{"compound": "TiAl(101)/V-terminated V2AlC(0001) stack", "method": "r2SCAN+rVV10", "interfacial work of separation [J/m²]": 4.48, "effective work of adhesion min(W_sep, 2γ_metal) [J/m²]": 4.09, "contact angle (CA) [deg]": 0, "interface distance d_int [Å]": 2.22}
{"compound": "P4/nmm ZrSiS(001) on Pm-3m Sc3InN(100)", "method": "r2SCAN+rVV10", "interfacial work of separation [J/m²]": 1.60, "minimum interfacial distance [Å]": 2.49, "contact potential [eV]": 1.43}
{"compound": "Pnma MoO3(100) on Fd-3m ZnGa2O4(100)", "method": "r2SCAN+rVV10", "interfacial work of separation [J/m²]": 0.81, "minimum interfacial distance [Å]": 1.90, "interfacial dipole [eV]": -0.23}
{"compound": "cubic Mg2Sn(111)/rhombohedral Al2O3(0001) interface", "method": "r2SCAN+rVV10", "interfacial work of separation [J/m²]": 2.14, "minimum interfacial distance [Å]": 2.22, "interfacial dipole [eV]": 0.593}
{"compound": "antifluorite Rh2P(110)/rutile-type RuO2(100) interface", "method": "r2SCAN+rVV10", "interfacial work of separation [J/m²]": 1.78, "minimum interfacial distance [Å]": 1.67, "contact potential [eV]": -0.916}
{"compound": "tetragonal Mo5Si3(100)/hexagonal YSi2(11-20) interface", "method": "r2SCAN+rVV10", "interfacial work of separation [J/m²]": 3.10, "minimum interfacial distance [Å]": 2.39, "contact potential [eV]": 0.541}
{"compound": "zircon-type HfSiO4(110)/tetragonal MnF2(101) interface", "method": "r2SCAN+rVV10", "interfacial work of separation [J/m²]": 1.24, "minimum interfacial distance [Å]": 1.97, "interfacial dipole [eV]": 1.67}
{"compound": "W(110)/SrO(110) stack", "method": "r2SCAN+rVV10", "remark": "this method failed a lab check: a work of adhesion's change between two substrates", "interfacial work of separation [J/m²]": 1.82, "effective work of adhesion min(W_sep, 2γ_metal) [J/m²]": 1.82, "contact angle (CA) [deg]": 122}
{"compound": "cubic CeO2(110)/cubic GaP(110) interface", "method": "r2SCAN+rVV10", "interfacial work of separation [J/m²]": 1.47, "minimum interfacial distance [Å]": 1.91, "interfacial dipole [eV]": -2.20}
{"compound": "face-centered cubic Au(111)/orthorhombic ZnAs(100) interface", "method": "r2SCAN+rVV10", "remark": "this method failed a lab check: work of separation", "interfacial work of separation [J/m²]": 1.26}
{"compound": "cubic GaAs(110)/tetragonal Ba2ZnN2(001) interface", "method": "r2SCAN+rVV10", "interfacial work of separation [J/m²]": 0.515, "minimum interfacial distance [Å]": 3.41, "interfacial dipole [eV]": 2.75}
{"compound": "cubic LaTe(100)/orthorhombic ScAlN2(010) [wurtzite (10-10)] interface", "method": "r2SCAN+rVV10", "remark": "this method failed a lab check: work of separation", "interfacial work of separation [J/m²]": 1.13}
{"compound": "hexagonal MoS2(0001)/monoclinic SrAl4O7(110) interface", "method": "r2SCAN+rVV10", "interfacial work of separation [J/m²]": 0.432, "minimum interfacial distance [Å]": 2.57, "interfacial dipole [eV]": -0.210}
{"compound": "Pnma Sr3SiO(100) on Pnma GeS(001)", "method": "r2SCAN+rVV10", "interfacial work of separation [J/m²]": 1.27, "minimum interfacial distance [Å]": 2.21}
{"compound": "orthorhombic SiSe2(010)/tetragonal Ba2CaWO6(110) interface", "method": "r2SCAN+rVV10", "interfacial work of separation [J/m²]": 0.31, "minimum interfacial distance [Å]": 2.84, "interfacial dipole [eV]": 0.76}
{"compound": "cubic AlAs(110)/γ-Mg2GeO4(110) interface", "method": "r2SCAN+rVV10", "interfacial work of separation [J/m²]": 2.25, "minimum interfacial distance [Å]": 1.74, "interfacial dipole [eV]": -0.29}
{"compound": "Au(001) on Mo2N(001) (anti-anatase structure)", "method": "r2SCAN+rVV10", "interfacial work of separation [J/m²]": 2.78, "effective work of adhesion min(W_sep, 2γ_metal) [J/m²]": 2.78, "contact angle (CA) [deg]": 4.47, "interface distance d_int [Å]": 2.39}
{"compound": "Au(111)/MoC(10−10) stack", "method": "r2SCAN+rVV10", "interfacial work of separation [J/m²]": 2.47, "effective work of adhesion min(W_sep, 2γ_metal) [J/m²]": 2.45, "contact angle (CA) [deg]": 0, "interface distance d_int [Å]": 1.95}
{"compound": "A15 Nb3Au(100)/orthorhombic Sb2Se3(100) interface", "method": "r2SCAN+rVV10", "remark": "this method failed a lab check: work of separation", "interfacial work of separation [J/m²]": 2.59}
{"compound": "tetragonal Si3Ge(112) [diamond structure (110)]/mullite-type Bi2Al4O9(010) interface", "method": "r2SCAN+rVV10", "interfacial work of separation [J/m²]": 1.34, "minimum interfacial distance [Å]": 1.65, "interfacial dipole [eV]": 1.87}
{"compound": "cubic Laves phase MgCu2(111)/fcc Cu(111) interface", "method": "r2SCAN+rVV10", "interfacial work of separation [J/m²]": 3.36, "minimum interfacial distance [Å]": 2.47, "contact potential [eV]": -0.442}
{"compound": "P42/mnm IrO2(100) on Pnma CaSnO3(100)", "method": "r2SCAN+rVV10", "remark": "this method failed a lab check: work of separation", "interfacial work of separation [J/m²]": 3.11}
{"compound": "hexagonal Ti(10-11)/rhombohedral LaAlO3(11-20) interface", "method": "r2SCAN+rVV10", "remark": "this method failed a lab check: work of separation", "interfacial work of separation [J/m²]": 2.52}
{"compound": "tetragonal SnO2(110)/orthorhombic Ag3PS4(100) interface", "method": "r2SCAN+rVV10", "interfacial work of separation [J/m²]": 0.887, "minimum interfacial distance [Å]": 2.24, "interfacial dipole [eV]": 0.639}
{"compound": "Os(0001)/CaF2(111) stack", "method": "r2SCAN+rVV10", "remark": "this method failed a lab check: a work of adhesion's change between two substrates", "interfacial work of separation [J/m²]": 0.57, "effective work of adhesion min(W_sep, 2γ_metal) [J/m²]": 0.57, "contact angle (CA) [deg]": 148}
{"compound": "tetragonal Cu2HgGeS4(001)/tetragonal WO3(001) interface", "method": "r2SCAN+rVV10", "interfacial work of separation [J/m²]": 0.477, "minimum interfacial distance [Å]": 2.00, "interfacial dipole [eV]": -1.49}
{"compound": "hexagonal BeO(10-10)/orthorhombic RuP2(101) interface", "method": "r2SCAN+rVV10", "interfacial work of separation [J/m²]": 0.68, "minimum interfacial distance [Å]": 2.23, "interfacial dipole [eV]": -0.43}
{"compound": "cubic YPd3(100)/cubic CaS(100) interface", "method": "r2SCAN+rVV10", "remark": "this method failed a lab check: work of separation", "interfacial work of separation [J/m²]": 1.49}
{"compound": "orthorhombic TiGe2(010)/trigonal Ag2BaS2(0001) interface", "method": "r2SCAN+rVV10", "remark": "this method failed a lab check: work of separation", "interfacial work of separation [J/m²]": 1.01}
{"compound": "monoclinic NbAs2(10-1)/tetragonal Cu2CdGeSe4(103) interface", "method": "r2SCAN+rVV10", "remark": "this method failed a lab check: work of separation", "interfacial work of separation [J/m²]": 0.726}
{"compound": "P6/mmm YCu5(10-10) on I4/mmm ZrAl3(001)", "method": "r2SCAN+rVV10", "interfacial work of separation [J/m²]": 3.17, "minimum interfacial distance [Å]": 2.26, "contact potential [eV]": 0.122}
{"compound": "Fm-3m MgO(100) on Fm-3m SrS(100)", "method": "r2SCAN+rVV10", "interfacial work of separation [J/m²]": 0.396, "minimum interfacial distance [Å]": 2.93, "interfacial dipole [eV]": 0.0717}